compound; symmetry; method; result
SrCd2As2; P-3m1, trigonal; PBEsol; "unit-cell volume (5 atoms) 125.7 Å³; volume per atom 25.13 Å³"
CdI2-type MgI2; P-3m1; PBEsol; unit cell volume (Z = 1) 103.8 Å³
TiGeO4; Cmmm, orthorhombic; rigid-ion Morse (force field); "volume of the unit cell 119.1 Å³; number of formula units Z 2"
lanthanum ditelluride; C2/m, monoclinic; MACE-MPA-0 (machine-learned potential); cell volume (12 atoms) 440.7 Å³